tantalum selenide Ta₅Se₈ in C2/m | r²SCAN | cell volume V (26 atoms): 553.3 Å³
intermetallic NiRhBi₆ in Pmc2₁ | r2SCAN+rVV10 | cell volume V: 422.6 Å³ | number of atoms in the cell: 16
intermetallic LaNi₄Ga in P6̄m2 | PET-OMat-S (machine-learned potential) | cell volume V: 89.81 Å³ | number of atoms in the cell: 6
lithium nitride Li₃N in Pm3̄m | PBEsol | cell volume V: 57.34 Å³ | number of formula units Z: 1
indium nitride In₂N in P3m1 | r²SCAN | cell volume V (Z = 4): 234.4 Å³ | volume per atom: 19.53 Å³
CdZnC₂O₆ in R3̄ | PBE+D3(BJ) | cell volume V (hexagonal axes): 317.3 Å³ | number of formula units Z: 3
lanthanum zinc oxide La₄Zn₃O₉ in Cc | r2SCAN+U | cell volume V: 889.0 Å³ | number of atoms in the cell: 64
rhenium phosphide ReP in P6̄m2 | r2SCAN+rVV10 | cell volume V (2 atoms): 28.16 Å³
intermetallic LaTi₂Zn₄ in I4/mmm | r²SCAN | cell volume V: 248.9 Å³ | number of formula units Z: 2
zirconium titanium telluride Zr₃Ti₃Te₄ in Amm2 | rVV10 | cell volume V: 491.5 Å³ | number of formula units Z: 2
BaCaAsI in Pmm2 | PET-OMAD-S (machine-learned potential) | cell volume V: 185.8 Å³ | number of atoms in the cell: 4
Sr2YMn2AlO7 in Ima2 | r2SCAN+U | cell volume V: 715.5 Å³ | number of formula units Z: 4 | volume per atom: 13.76 Å³
Nd₃SbSe₃ in R3c | r²SCAN | cell volume V (hexagonal axes): 1133 Å³ | number of atoms in the cell: 42
ScLu2TaO7 in Cmcm | HSE06 | cell volume V (Z = 4): 543.8 Å³ | volume per atom: 12.36 Å³
intermetallic ReFe₂Al in F4̄3m | r²SCAN | cell volume V: 206.3 Å³ | number of atoms in the cell: 16
Ti2VMo2 in R-3m | r²SCAN | cell volume V (hexagonal axes, 15 atoms): 230.7 Å³ | volume per atom: 15.38 Å³
chromium iron zinc nitride CrFe₂ZnN in P4/mmm | r²SCAN | cell volume V: 54.82 Å³ | number of formula units Z: 1
intermetallic LaGaAl in P6̄m2 | PBEsol | cell volume V: 71.31 Å³ | number of formula units Z: 1 | volume per atom: 23.77 Å³
CsKTl2Pb2 in P4mm | SevenNet-0 (machine-learned potential) | cell volume V: 259.9 Å³ | number of formula units Z: 1 | volume per atom: 43.31 Å³
sodium tantalum selenide NaTaSe₃ in R3c | LDA | cell volume V (hexagonal axes): 694.7 Å³ | number of atoms in the cell: 30 | volume per atom: 23.16 Å³
SrIrGa3Al in Pmma | r²SCAN | cell volume V: 233.8 Å³ | number of formula units Z: 2
iron boride Fe₂B in I4/mcm | LDA | cell volume V (12 atoms): 98.80 Å³
HfSSe in P3m1 | rVV10 | cell volume V: 290.7 Å³ | number of formula units Z: 4
BAs in R3m | r²SCAN | cell volume V (hexagonal axes, Z = 9): 246.1 Å³